Simulation summary

DFT-r2SCAN run on cubic Mg₂Si, +2% uniaxial strain along [111], other dimensions held finished: E_strain = 3.194 meV per atom, σ_uniaxial (tensile > 0) = 2.368 GPa
MACE-MPA-0 (machine-learned potential) run on orthorhombic Bi₂Se₃ (Pnma), -0.75% biaxial strain in the (001) plane finished: E_strain = 0.497 meV per atom, average in-plane stress (σxx + σyy)/2 (tensile > 0) = -0.351 GPa
PET-MAD-S 1.6 (machine-learned potential) run on AlSb, -2.4% biaxial strain in the (001) plane finished: E_strain = 8.102 meV per atom, average in-plane stress (σxx + σyy)/2 (tensile > 0) = -1.874 GPa
WC run on rocksalt AlN, +1% biaxial strain in the (001) plane finished: E_strain = 2.208 meV per atom, average in-plane stress (σxx + σyy)/2 (tensile > 0) = 4.649 GPa
vdW-DF3-opt1 run on C40 Si₂W, +2% uniaxial strain along [0001], other dimensions held finished: E_strain = 6.195 meV per atom, σ_uniaxial (tensile > 0) = 7.521 GPa
vdW-DF run on rhombohedral Al₃N₄Sc (R3m), -0.75% biaxial strain in the (0001) plane finished: E_strain = 1.622 meV per atom, average in-plane stress (σxx + σyy)/2 (tensile > 0) = -2.977 GPa
DFT-r2SCAN run on monoclinic Mg₂PbS₂Se₂Sn (Cm), -2% uniaxial strain along [001] finished: E_strain = 1.748 meV per atom, σ_uniaxial (tensile > 0) = -1.199 GPa
PET-OMat-S (machine-learned potential) run on trigonal Al₆As₂PSb₃ (P3m1), +1.5% biaxial strain in the (0001) plane, other dimensions held finished: E_strain = 5.066 meV per atom, average in-plane stress (σxx + σyy)/2 (tensile > 0) = 1.983 GPa
Stillinger-Weber (force field) run on CdHgSeTe (Pmm2), +2% biaxial strain in the (010) plane finished: E_strain = 6.088 meV per atom, average in-plane stress (σxx + σyy)/2 (tensile > 0) = 1.549 GPa
DFT-PBEsol run on rhombohedral CdHg₃Te₇Zn₃ (R3m), -2.4% biaxial strain in the (0001) plane finished: E_strain = 9.632 meV per atom, average in-plane stress (σxx + σyy)/2 (tensile > 0) = -2.011 GPa
MACE-MPA-0 (machine-learned potential) run on MnP-type NiSi (Pnma), +2.25% uniaxial strain along [010], other dimensions held finished: E_strain = 3.101 meV per atom, σ_uniaxial (tensile > 0) = 3.550 GPa
PET-OMat-S (machine-learned potential) run on V3Mn4Si (R-3m), +2% uniaxial strain along [1-100], other dimensions held finished: E_strain = 4.924 meV per atom, σ_uniaxial (tensile > 0) = 6.651 GPa